Calculated properties

intermetallic V$_{2}$Pt$_{3}$ [I4/mmm, #139] by DFT (PBEsol) -> unit cell volume 140.3 Å³, number of atoms in the cell 10
Y2Cu3AgGa4 [P-4m2] by r2SCAN meta-GGA -> unit cell volume 174.4 Å³, number of atoms in the cell 10
intermetallic W$_{2}$RhNi$_{8}$ [C2/m, #12] by r2SCAN meta-GGA -> volume of the conventional unit cell 255.9 Å³, number of atoms in the cell 22
intermetallic Fe$_{3}$Pt [R-3m, #166] by r2SCAN meta-GGA -> volume of the unit cell (hexagonal axes) 156.8 Å³, number of formula units Z 3